Calculated properties

CaNi2Si in Cmcm, #63 by r2SCAN → mass per unit volume 4.62 g/cc, E_compound − E_competing phases 39 meV/atom, atomization energy per atom 4.52 eV per atom, density of states at the Fermi level 0.37 per eV per atom
Cs6AuBiF in F-43m, #216 by r2SCAN → mass per unit volume 4.64 g/cc, E_compound − E_competing phases 78 meV/atom, atomization energy per atom 2.05 eV per atom
NbSiP in P4/nmm, #129 by PBE → mass per unit volume 5.51 g/cc, E_compound − E_competing phases -3 meV/atom, atomization energy per atom 5.70 eV per atom, density of states at the Fermi level 0.24 per eV per atom
LuFe2Ga8 in I4/mmm, #139 by r2SCAN → mass per unit volume 7.07 g/cc, atomization energy per atom 3.35 eV per atom, density of states at the Fermi level 0.266 per eV per atom